DFT results

Compound  Space group  Case  Theory  Remark  Result
shcherbinaite (vanadium(V) oxide)  -  Va<sub>O</sub>, Wyck. 4e, frac. coords 0.25 0.1 0.49, defect's lowest-energy growth limit  r2SCAN+rVV10 with HSE06 band edges  further charges may be stable  formation energy with Fermi level at valence band top (charge +2) -3.97 eV; formation energy with Fermi level at valence band top (charge +1) -1.50 eV
hexagonal barium monoaluminate  P6<sub>3</sub>  F<sub>O</sub>, Wyckoff 6c, x = -0.0, y = 0.82, z = 0.73, in the chemical potential limit that most favors the defect  r2SCAN with HSE06 band edges  -  formation energy with Fermi level at valence band top (charge +1) -3.32 eV; formation energy with Fermi level at valence band top (charge 0) 2.30 eV; formation energy with Fermi level at valence band top (charge -1) 6.54 eV
half-Heusler DyPtSb  -  v<sub>Pt</sub>, in the growth environment that most promotes this defect  r2SCAN with HSE06 band edges  -  formation energy with Fermi level at valence band top (charge 0) 0.48 eV
tricalcium aluminate  I4/mmm  Fe<sub>Al</sub>, in the growth environment that most promotes this defect  r2SCAN with HSE06 band edges  -  formation energy with Fermi level at valence band top (charge -1) 3.08 eV; formation energy with Fermi level at valence band top (charge -2) 6.87 eV; formation energy with Fermi level at valence band top (charge -3) 11.10 eV